- In3Ni12Zr (space group P4/mmm, no. 123): r²SCAN formation energy per atom -0.14 eV per atom
- KTP-type GeKO5P, C substitutional on O (C_O), 4a (0.11, 0.81, 0.53), allowed μi giving the lowest defect ΔHf: r²SCAN with HSE06 band edges formation energy (charge +2, Fermi level at VBM) -0.17 eV, formation energy (charge +1, Fermi level at VBM) 1.84 eV, formation energy (charge -1, Fermi level at VBM) 8.44 eV, formation energy (charge -2, Fermi level at VBM) 13.38 eV
- Ba2PN3 (space group Cmcm): r²SCAN atomic volume 17.3 Å³/atom
- ZrS3 (space group P21/m), -1% uniaxial strain along [100]: DFT-LDA minimum optical phonon frequency ω_min at the Γ point (imaginary modes negative) 72.34 cm^-1
- C19H14O3 (space group P-1, no. 2): r²SCAN+rVV10 shifted to the HSE06 gap E_onset (direct absorption, α = 1/μm) 3.32 eV, calculated optical absorption onset relative to Eg 0.13 eV, E_onset (direct absorption, α = 10/μm) 3.51 eV, optical absorption coefficient for vertical transitions at a wavelength of 589 nm 0.00 per μm, ideal solar conversion efficiency of a 0.5 micron thick PV cell without phonon-assisted absorption 2.0 %
- P4Sn3 (space group P-43m, no. 215): GGA-PBEsol (remark: without LO-TO splitting) top zone-centre optical mode 307 cm^-1
- Al2TaW (space group Pm, no. 6): r²SCAN unscreened free-carrier plasma energy ħω_p 4.70 eV, lowest bare plasma energy over all polarisations 4.37 eV, lowest plasmon energy 19.12 eV, percentage of solar radiation absorbed by an opaque slab 44 %, luminous transmittance of a 10 nm thick film 18 %, width of the hyperbolic region 0.00 eV
- Ag2GeNiSe4 (space group I-4, no. 82), AFM, alternating (001) planes: DFT-LDA net magnetic moment μ 0.00 Bohr magnetons per atom
- Cs2RbCdF6 (space group Fm-3m): r²SCAN F 2p electron count per atom (filled states) 5.7, band center ε_2p − EF of occupied F states -1.66 eV
- Ag5Cr2F12 (space group C2/m, no. 12): r²SCAN+U largest sphere-integrated spin magnetic moment 2.37 Bohr magnetons
- CNAS (Al3Ca3NbO14Si2), F substitutional on O (F_O), defect at 2d (1/3, 2/3, 0.78), optimal synthesis conditions for its formation: r²SCAN with HSE06 band edges (remark: further charges may be stable) formation energy (charge +1, Fermi level at VBM) -3.06 eV, formation energy (charge 0, Fermi level at VBM) 1.29 eV, formation energy (charge -1, Fermi level at VBM) 7.76 eV
- F3O2Re (space group P21/c, no. 14), W substitutional on Re (W_Re), site fraction 1/8: r²SCAN+rVV10 a 5.367 Å, length of lattice vector b 4.848 Å, unit cell dimension c 12.32 Å, average distance from the dopant site to its 4 nearest neighbors 1.806 Å, change in average atomic volume 0.688 %
- AlAu7 (space group Fm-3m, no. 225): r²SCAN shortest Au–Al bond length 2.90 Å, dNN(Au–Au) 2.90 Å
- Ba6AsP2S (space group P21/c): r²SCAN+rVV10 Ba 5p electron count per atom (filled states) 6.0, band center ε_5p − EF of occupied Ba states -14.23 eV, As 4s electron count per atom (filled states) 1.8, band center ε_4s − EF of occupied As states -9.75 eV, As 4p electron count per atom (filled states) 5.0, band center ε_4p − EF of occupied As states -1.86 eV
- Ba2Ga16Pt9 (space group Immm, no. 71): r²SCAN formation energy per atom -0.71 eV per atom
- F2KNO (space group Pnma, no. 62): r²SCAN electron Fröhlich parameter αe 12.6, averaged LO-phonon energy ELO 43 meV
- F4FeGe (space group Pmn21, no. 31): HSE largest magnitude of the magnetisation integrated over one Fe-centred atomic sphere 3.38 Bohr magnetons
- Ag2Cl6CuNa (space group P1, no. 1): r²SCAN shifted to the HSE06 gap calculated optical absorption onset relative to Eg 0.15 eV, E_onset (direct absorption, α = 10/μm) 1.14 eV, optical absorption coefficient for vertical transitions at a wavelength of 589 nm 17 per μm, ideal solar conversion efficiency of a 0.5 micron thick PV cell without phonon-assisted absorption 27.1 %
- Mg3Ga2Se6 (space group R3), at 600 K: r²SCAN+rVV10 Λ_median of heat-carrying phonons 38 nm, median vg of heat-carrying phonons 1.8 km/s, κ-weighted median phonon relaxation time 19 ps
- C14H13NO4S (space group P21, no. 4): r²SCAN+rVV10 shortest H–O bond length 0.99 Å, shortest H–N bond length 1.02 Å, shortest C–H bond length 1.08 Å, shortest C–O bond length 1.21 Å, dNN(C–C) 1.39 Å, shortest O–S bond length 1.44 Å
- CN2OSr2 (space group R-3m, no. 166), N-on-O antisite (N_O): r²SCAN with HSE06 band edges no-phonon line energy for electron trapping by the defect in charge state 0 2.77 eV, lattice relaxation energy for electron capture by the 0 charge state 0.81 eV, mean phonon energy ħω for electron capture at q = 0 43 meV, luminescence band maximum for radiative capture of an electron by the defect with charge 0 1.96 eV
- BaBiKO6Po (space group P21/m, no. 11): r²SCAN ε2 at 3 eV excluding the intraband (Drude) term 1.7, ε2 at 5 eV excluding the intraband (Drude) term 2.4
- Na2O3Zr (space group Cmmm, no. 65): HSE06+BSE electron–hole binding energy of the lowest direct excitonic state 0.876 eV, first bright exciton energy EX 4.444 eV, n_BSE(589 nm) 1.990 [experiment: Na2O3Zr (C2/c): refractive index = 1.8 (at 589 nm, greatest principal value)]
- Ag2BaF8Ru (space group P2/m, no. 10): r²SCAN net magnetic moment μ 0.00 Bohr magnetons per atom
- P42/ncm AuBr (001) with a Fd-3m Ge (100) overlayer: r²SCAN+rVV10 with HSE06 band edges band offset VBM(film) − VBM(substrate) 1.77 eV, band offset CBM(film) − CBM(substrate) -0.07 eV
- antifluorite-type Li2O (110) with a Cd (0001) overlayer: r²SCAN+rVV10 (remark: this method failed a lab check: a work of adhesion's change between two substrates) ideal work of separation 0.75 J/m^2, adhesion work (no more than twice the surface energy of the metal) 0.75 J/m^2, Young contact angle θY 51 °
- As3Be2PSi2(1 0 0) (space group C2, no. 5), outermost layer a half-occupied layer of As, subsurface BeSi, from the bulk band edges: r²SCAN surface electron affinity χ 4.43 eV
- Fe2ZnAl (space group I-4m2): r²SCAN a 3.639 Å, unit cell dimension c 7.676 Å, density 6.668 g/cm3, mean nearest-neighbour distance 2.573 Å, minimum atomic pair distance r_min 2.573 Å
- GaAl2Te3 (space group C2/m): r²SCAN+rVV10 average QTAIM atomic volume of Ga 19.8 Å³, average QTAIM atomic volume of Al 10.8 Å³, average QTAIM atomic volume of Te 46.8 Å³
- Ag4Co3Cu5 (space group P3m1, no. 156), Cd substitutional on Cu (Cd_Cu) (site 2 of 5), 20% Cd doping: DFT-LDA (remark: doubtful) M_tot per cell 4.852 Bohr magnetons
- N8Si5Yb2 (space group Cc, no. 9): r²SCAN net magnetic moment μ 0.00 Bohr magnetons per atom
- BeGa4Se7 (space group P1, no. 1): HSEsol calculated lowest direct bandgap 2.13 eV, density 5.11 g/cm3